| compound | space group | case | method | remark | result |
|---|---|---|---|---|---|
| WOCl$_4$ | I4, no. 79 | CB electrons | r2SCAN+SOC | - | Seebeck coefficient (1e+18 cm⁻³ doping, 300 K) -628 μV/K; Seebeck coefficient (1e+19 cm⁻³ doping, 300 K) -430 μV/K; Seebeck coefficient (1e+20 cm⁻³ doping, 300 K) -238 μV/K; Seebeck coefficient (1e+21 cm⁻³ doping, 300 K) -87 μV/K |
| Ca$_5$SnTe$_6$ | C2/m, no. 12 | CB electrons | r2SCAN+SOC | - | Seebeck coefficient (1e+18 cm⁻³ doping, 300 K) -495 μV/K; Seebeck coefficient (1e+19 cm⁻³ doping, 300 K) -300 μV/K; Seebeck coefficient (1e+20 cm⁻³ doping, 300 K) -125 μV/K; Seebeck coefficient (1e+21 cm⁻³ doping, 300 K) -26 μV/K |
| Sr$_2$Mg$_2$P$_3$ | C2/m, no. 12 | CB electrons | r2SCAN+SOC | The undoped crystal's own electrons and holes change the coefficient by 10 μV/K or more up to 10¹⁹ per cm³ at 900 K, and the second set's often at heavier doping and lower temperature too. Those values hang on the gap, and on giving electrons and holes the same relaxation time. r2SCAN usually makes a gap too narrow. HSE06 gives these bands a gap of 1.10 eV | Seebeck coefficient (1e+18 cm⁻³ doping, 300 K) -488 μV/K; Seebeck coefficient (1e+19 cm⁻³ doping, 300 K) -294 μV/K; Seebeck coefficient (1e+20 cm⁻³ doping, 300 K) -126 μV/K |
| Zr$_3$N$_4$ | Pnma, no. 62 | hole transport | r2SCAN+SOC | - | Seebeck coefficient (1e+18 cm⁻³ doping, 300 K) 475 μV/K; Seebeck coefficient (1e+19 cm⁻³ doping, 300 K) 281 μV/K; Seebeck coefficient (1e+20 cm⁻³ doping, 300 K) 118 μV/K; Seebeck coefficient (1e+21 cm⁻³ doping, 300 K) 48 μV/K |
| Sn$_6$SiO$_8$ | P6$_3$mc, no. 186 | hole transport | r2SCAN+SOC | - | Seebeck coefficient (1e+18 cm⁻³ doping, 300 K) 736 μV/K; Seebeck coefficient (1e+19 cm⁻³ doping, 300 K) 538 μV/K; Seebeck coefficient (1e+20 cm⁻³ doping, 300 K) 339 μV/K; Seebeck coefficient (1e+21 cm⁻³ doping, 300 K) 134 μV/K |
| BiGeF$_5$ | P1, no. 1 | hole transport | r2SCAN+SOC | The holes are so heavy that they may hop rather than move in bands, which the calculation assumes | Seebeck coefficient (1e+18 cm⁻³ doping, 300 K) 704 μV/K; Seebeck coefficient (1e+19 cm⁻³ doping, 300 K) 506 μV/K; Seebeck coefficient (1e+20 cm⁻³ doping, 300 K) 312 μV/K; Seebeck coefficient (1e+21 cm⁻³ doping, 300 K) 139 μV/K |
| K$_2$Mg(H$_2$P$_2$O$_7$)$_2$·2H$_2$O | P$\bar{1}$, no. 2 | CB electrons | HSE06+SOC | - | Seebeck coefficient (1e+18 cm⁻³ doping, 300 K) -410 μV/K; Seebeck coefficient (1e+19 cm⁻³ doping, 300 K) -219 μV/K; Seebeck coefficient (1e+20 cm⁻³ doping, 300 K) -72 μV/K |
| Ba$_3$SrMg$_2$Si$_4$O$_{14}$ | Cm, no. 8 | hole transport | r2SCAN+SOC | The holes are so heavy that they may hop rather than move in bands, which the calculation assumes | Seebeck coefficient (1e+18 cm⁻³ doping, 300 K) 757 μV/K; Seebeck coefficient (1e+19 cm⁻³ doping, 300 K) 558 μV/K; Seebeck coefficient (1e+20 cm⁻³ doping, 300 K) 361 μV/K; Seebeck coefficient (1e+21 cm⁻³ doping, 300 K) 171 μV/K |
| TmAgSi | P-62m | electrons | HSE06 | - | Seebeck coefficient (1e+18 cm⁻³ doping, 300 K) -15 μV/K; Seebeck coefficient (1e+19 cm⁻³ doping, 300 K) -15 μV/K; Seebeck coefficient (1e+20 cm⁻³ doping, 300 K) -17 μV/K; Seebeck coefficient (1e+21 cm⁻³ doping, 300 K) -14 μV/K |
| MgAl$_2$Te$_3$Se | P1, no. 1 | CB electrons | HSE06+SOC | - | Seebeck coefficient (1e+18 cm⁻³ doping, 300 K) -391 μV/K; Seebeck coefficient (1e+19 cm⁻³ doping, 300 K) -202 μV/K; Seebeck coefficient (1e+20 cm⁻³ doping, 300 K) -92 μV/K; Seebeck coefficient (1e+21 cm⁻³ doping, 300 K) -46 μV/K |
| C$_4$H$_7$N$_8$NaO$_3$ | P$\bar{1}$, no. 2 | hole transport | HSE06+SOC | The holes are so heavy that they may hop rather than move in bands, which the calculation assumes | Seebeck coefficient (1e+18 cm⁻³ doping, 300 K) 708 μV/K; Seebeck coefficient (1e+19 cm⁻³ doping, 300 K) 510 μV/K; Seebeck coefficient (1e+20 cm⁻³ doping, 300 K) 311 μV/K; Seebeck coefficient (1e+21 cm⁻³ doping, 300 K) 112 μV/K |
| Bi$_3$ScO$_6$ | P2$_1$/c, no. 14 | CB electrons | r2SCAN+SOC | - | Seebeck coefficient (1e+18 cm⁻³ doping, 300 K) -437 μV/K; Seebeck coefficient (1e+19 cm⁻³ doping, 300 K) -244 μV/K; Seebeck coefficient (1e+20 cm⁻³ doping, 300 K) -86 μV/K; Seebeck coefficient (1e+21 cm⁻³ doping, 300 K) -69 μV/K |
| La$_3$SnO$_6$ | R$\bar{3}$, no. 148 | hole transport | r2SCAN+SOC | The holes are so heavy that they may hop rather than move in bands, which the calculation assumes | Seebeck coefficient (1e+18 cm⁻³ doping, 300 K) 736 μV/K; Seebeck coefficient (1e+19 cm⁻³ doping, 300 K) 538 μV/K; Seebeck coefficient (1e+20 cm⁻³ doping, 300 K) 339 μV/K; Seebeck coefficient (1e+21 cm⁻³ doping, 300 K) 132 μV/K |
| Ga$_2$Al$_4$O$_9$ | P$\bar{3}$c1, no. 165 | CB electrons | HSE06+SOC | - | Seebeck coefficient (1e+18 cm⁻³ doping, 300 K) -364 μV/K; Seebeck coefficient (1e+19 cm⁻³ doping, 300 K) -178 μV/K; Seebeck coefficient (1e+20 cm⁻³ doping, 300 K) -54 μV/K |
| HgAsP | P3m1, no. 156 | hole transport | r2SCAN+SOC | The undoped crystal's own electrons and holes change the coefficient by 10 μV/K or more up to 10¹⁹ per cm³ at 600 K and up to 10¹⁹ at 900 K, and the second set's often at heavier doping and lower temperature too. Those values, of which some even have their sign reversed, hang on the gap, and on giving electrons and holes the same relaxation time. r2SCAN usually makes a gap too narrow. HSE06 gives these bands a gap of 0.61 eV | Seebeck coefficient (1e+18 cm⁻³ doping, 300 K) 545 μV/K; Seebeck coefficient (1e+19 cm⁻³ doping, 300 K) 347 μV/K; Seebeck coefficient (1e+20 cm⁻³ doping, 300 K) 153 μV/K; Seebeck coefficient (1e+21 cm⁻³ doping, 300 K) 35 μV/K |
| CuAuGa$_2$S$_4$ | I$\bar{4}$, no. 82 | hole transport | HSE06+SOC | - | Seebeck coefficient (1e+18 cm⁻³ doping, 300 K) 546 μV/K; Seebeck coefficient (1e+19 cm⁻³ doping, 300 K) 354 μV/K; Seebeck coefficient (1e+20 cm⁻³ doping, 300 K) 189 μV/K; Seebeck coefficient (1e+21 cm⁻³ doping, 300 K) 80 μV/K |
| CaMg$_2$As$_2$ | P$\bar{3}$m1, no. 164 | hole transport | HSE06+SOC | - | Seebeck coefficient (1e+18 cm⁻³ doping, 300 K) 396 μV/K; Seebeck coefficient (1e+19 cm⁻³ doping, 300 K) 212 μV/K; Seebeck coefficient (1e+20 cm⁻³ doping, 300 K) 91 μV/K; Seebeck coefficient (1e+21 cm⁻³ doping, 300 K) 38 μV/K |
| La$_5$GaTe$_8$ | I$\bar{4}$, no. 82 | hole transport | HSE06+SOC | - | Seebeck coefficient (1e+18 cm⁻³ doping, 300 K) 568 μV/K; Seebeck coefficient (1e+19 cm⁻³ doping, 300 K) 370 μV/K; Seebeck coefficient (1e+20 cm⁻³ doping, 300 K) 178 μV/K; Seebeck coefficient (1e+21 cm⁻³ doping, 300 K) 40 μV/K |
| Sr$_3$In$_2$O$_6$ | I4/mmm, no. 139 | CB electrons | HSE06+SOC | - | Seebeck coefficient (1e+18 cm⁻³ doping, 300 K) -366 μV/K; Seebeck coefficient (1e+19 cm⁻³ doping, 300 K) -180 μV/K; Seebeck coefficient (1e+20 cm⁻³ doping, 300 K) -57 μV/K |
| Sr$_3$Ta$_2$O$_8$ | C2/c, no. 15 | CB electrons | HSE06+SOC | - | Seebeck coefficient (1e+18 cm⁻³ doping, 300 K) -668 μV/K; Seebeck coefficient (1e+19 cm⁻³ doping, 300 K) -470 μV/K; Seebeck coefficient (1e+20 cm⁻³ doping, 300 K) -276 μV/K; Seebeck coefficient (1e+21 cm⁻³ doping, 300 K) -105 μV/K |
| SrCaZnP$_2$ | Cmc2$_1$, no. 36 | hole transport | HSE06+SOC | - | Seebeck coefficient (1e+18 cm⁻³ doping, 300 K) 424 μV/K; Seebeck coefficient (1e+19 cm⁻³ doping, 300 K) 233 μV/K; Seebeck coefficient (1e+20 cm⁻³ doping, 300 K) 83 μV/K; Seebeck coefficient (1e+21 cm⁻³ doping, 300 K) 28 μV/K |
| KLiPO$_3$F·H$_2$O | P2$_1$/c, no. 14 | hole transport | r2SCAN+SOC | The holes are so heavy that they may hop rather than move in bands, which the calculation assumes | Seebeck coefficient (1e+18 cm⁻³ doping, 300 K) 774 μV/K; Seebeck coefficient (1e+19 cm⁻³ doping, 300 K) 576 μV/K; Seebeck coefficient (1e+20 cm⁻³ doping, 300 K) 377 μV/K; Seebeck coefficient (1e+21 cm⁻³ doping, 300 K) 171 μV/K |
| AgBiSeS | P6$_3$mc, no. 186 | hole transport | r2SCAN+SOC | The undoped crystal's own electrons and holes change the coefficient by 10 μV/K or more up to 10¹⁹ per cm³ at 600 K and up to 10²⁰ at 900 K, and the second set's often at heavier doping and lower temperature too. Those values, of which some even have their sign reversed, hang on the gap, and on giving electrons and holes the same relaxation time. r2SCAN usually makes a gap too narrow. HSE06 gives these bands a gap of 0.85 eV | Seebeck coefficient (1e+18 cm⁻³ doping, 300 K) 695 μV/K; Seebeck coefficient (1e+19 cm⁻³ doping, 300 K) 498 μV/K; Seebeck coefficient (1e+20 cm⁻³ doping, 300 K) 305 μV/K; Seebeck coefficient (1e+21 cm⁻³ doping, 300 K) 138 μV/K |
| Ca$_4$Te$_2$SeS | P2/m, no. 10 | CB electrons | HSE06+SOC | - | Seebeck coefficient (1e+18 cm⁻³ doping, 300 K) -484 μV/K; Seebeck coefficient (1e+19 cm⁻³ doping, 300 K) -289 μV/K; Seebeck coefficient (1e+20 cm⁻³ doping, 300 K) -118 μV/K; Seebeck coefficient (1e+21 cm⁻³ doping, 300 K) -29 μV/K |